With HSE06 (on a learned potential's structures, which DFT didn't relax again where its forces were small, with any size correction from that potential's own relaxations, and in HSE06's lattice), we obtain for tetragonal spinel Mn₂TiO₄ a migration barrier for interstitial Cu along the easiest path, by HSE06 of 0.195 eV.